Calculated properties

| crystal | space group | system | functional | remark | result | experiment |
|---|---|---|---|---|---|---|
| SrEuN | R3m | - | r2SCAN+rVV10 | the magnetic order is undecided | largest atomic moment 6.57 μB; magnetisation 0.00 T; size of the spin polarisation at Fermi level 0.0 %; lead of parallel spins over the best other order -2 meV per magnetic atom | - |
| beryllium thorium oxide BeThO3 | No. 11 | - | r2SCAN+rVV10 | without LO-TO splitting | highest zone-center phonon 1017 cm⁻¹ | - |
| La2CaGeCl4 | No. 166 | - | HSE | - | calculated least direct gap 0.83 eV | - |
| cubic Laves phase Mo2Zr | - | - | GGA-PBE | - | bulk modulus 189 GPa | bulk modulus = 200.4 GPa (C15, sample with 5% Mo second phase, 0.7% porosity, ultrasonic velocities) |
| lithium aluminum disulfide (LiAlS2) | No. 154 | - | r²SCAN | - | volume 19.4 Å³ per atom | - |
| α-GeTe | R3m | -1.5% biaxial strain in the (11-20) plane | GGA-PBE | - | lowest optical phonon at the zone centre (negative if imaginary) 80.58 cm⁻¹ | - |
| sodium metaborate (NaBO2) | No. 167 | - | GGA-PBEsol | without LO-TO splitting | highest zone-center phonon 1547 cm⁻¹ | - |
| AuBaSeF | No. 67 | - | r2SCAN+rVV10 | - | formation energy -2.25 eV per atom | - |
| ordered In0.5Ga0.5N | No. 156 | - | GGA-PBEsol | - | electron effective mass 0.05 electron masses | - |
| intermetallic Li2CaBi | No. 225 | - | r²SCAN | the magnetic order is undecided | largest atomic moment 0.22 μB; magnetisation 0.12 T; size of the spin polarisation at Fermi level 70 %; lead of parallel spins over the best other order 11 meV per magnetic atom | - |
| copper manganese fluoride CuMn2F6 | No. 12 | - | r2SCAN+U | - | largest atomic moment 4.18 μB; magnetisation 0.96 T; lead of parallel spins over the best other order -65 meV per magnetic atom | - |
| lithium thioindate (LiInS2) | No. 26 | - | HSE06+D3 | - | calculated band gap 3.18 eV | LiInS2 (Pna21): band gap = 3.57 eV (298 K) |
| RbYS2 | R-3m | -1% biaxial strain in the (0001) plane | HSE06@PBE | - | calculated smallest direct gap 3.972 eV | - |
| RbSi4(SeH)3Se7 | P1 | - | r2SCAN+rVV10 | - | volume 27.5 Å³ per atom | - |
| intermetallic IrRhAl2 | No. 123 | - | RPBE | - | formation energy -0.99 eV per atom | - |
| rubidium barium niobium oxide RbBa2Nb3O10 | No. 1 | - | HSE | - | magnetic moment 0.00 μB per atom | - |